First-principles data

r2SCAN predicts that GaPd2La5 [I4/mcm] has a states at the Fermi level per eV per atom of its element (La 5d) of 0.65, a states at the Fermi level per eV per atom of its element (La 4f) of 0.074, a states at the Fermi level per eV per atom of its element (Pd 4d) of 0.087, a states at the Fermi level per eV per atom of its element (Ga 4s) of 0.020 and a states at the Fermi level per eV per atom of its element (Ga 4p) of 0.41.

r²SCAN with spin–orbit coupling predicts that holes in Ba2OBr2 [Ibam] has a Seebeck coefficient at 900 K (doping 1e+18 per cm³) of 828 μV/K, a Seebeck coefficient at 900 K (doping 1e+19 per cm³) of 630 μV/K, a Seebeck coefficient at 900 K (doping 1e+20 per cm³) of 432 μV/K and a Seebeck coefficient at 900 K (doping 1e+21 per cm³) of 236 μV/K.

MACE-MPA-0 (machine-learned potential) gives Ta2WSiC4 [P3m1] (remark: without LO-TO splitting) a highest zone-center phonon frequency of 590 cm⁻¹.

r²SCAN+U predicts that Sn2Cr3Fe3Li4O16 [P1] has a mean Bader basin volume (Li) of 3.0 Å³, a mean Bader basin volume (Fe) of 7.5 Å³, a mean Bader basin volume (Cr) of 7.2 Å³, a mean Bader basin volume (Sn) of 10.2 Å³ and a mean Bader basin volume (O) of 13.3 Å³.

r²SCAN with spin–orbit coupling predicts that electrons in GaSc2F9 [P-3m1] (remark: The electrons are so heavy that they may hop rather than move in bands, which the calculation assumes) has a Seebeck coefficient at 900 K (doping 1e+18 per cm³) of -914 μV/K, a Seebeck coefficient at 900 K (doping 1e+19 per cm³) of -715 μV/K, a Seebeck coefficient at 900 K (doping 1e+20 per cm³) of -517 μV/K and a Seebeck coefficient at 900 K (doping 1e+21 per cm³) of -317 μV/K.

r2SCAN predicts that V2MnSe2S2 [C2/m] (temperature: 300 K) has a median speed (heat carriers along the best direction) of 1.9 km/s and a median lifetime (heat carriers along the best direction) of 5.7 ps.

r2SCAN gives Nb2Ge [Fddd] a phonon-limited resistivity at 300 K along the best direction in r2SCAN of 60.66 μΩ cm, a ratio of the highest to the lowest resistivity by direction in r2SCAN of 2.31, a phonon-limited resistivity at 77 K by Ziman's formula in r2SCAN of 14.56 μΩ cm, a rise of the phonon-limited resistivity with temperature at 300 K in r2SCAN of 0.356 % per K, a Drude lifetime of the electrons at 300 K in r2SCAN of 5.2 fs and a plasma energy in r2SCAN of 3.33 eV.

In the lab, W (Im-3m) shows a longitudinal speed of sound of 5.2496 km/s, a transverse speed of sound of 2887 m/s, or 2.887 km/s (293 K) and a Debye temperature of 405 K (calorimetric, low-temperature limit). OFR2 predicts that W [Im-3m] has a longitudinal speed of sound of 5.25 km/s, a transverse speed of sound of 2.85 km/s and a Debye temperature of 378 K.